First-principles data

Formula  Symmetry  Functional  Result  experiment
FeCuKCl$_5$  C2/c, No. 15  r2SCAN + SOC  spin magnetisation 0.30 T  -
TiO(001) deposited on TaNi$_3$(010)  -  r2SCAN+rVV10  work of separation 3.74 J/m²; shortest distance across 2.04 Å; contact potential -1.93 eV  -
ZnPdIrTi  I$\bar{4}$m2, No. 119  r2SCAN  bulk modulus 209 GPa  -
AlTa  P6$_3$/mmc, No. 194  optB88-vdW  volume 17.3 Å³ per atom  -
InNi$_2$Sc$_2$  Cmmm, No. 65  r2SCAN  elastic constant (C11) 120 GPa; elastic constant (C12) 87.6 GPa; elastic constant (C13) 87.5 GPa; elastic constant (C22) 176 GPa; elastic constant (C23) 63.0 GPa; elastic constant (C33) 124 GPa  -
TiSrLi$_2$O$_4$  P3$_1$21, No. 152  r2SCAN  nearest neighbours (Ti–O) 1.81 Å; nearest neighbours (Li–O) 1.93 Å; nearest neighbours (Sr–O) 2.60 Å  -
film of Ag(001) on corundum-structured In$_2$O$_3$(11$\bar{2}$0)  -  r2SCAN+rVV10 with HSE06 band edges  electron barrier -0.429 eV  Ag on In2O3: Schottky barrier for electrons = 0.22 eV (single crystal, melt-grown, cleaved in ultrahigh vacuum)
TmNa$_3$Br$_6$  C2, No. 5  r2SCAN+rVV10  volume 29.6 Å³ per atom  -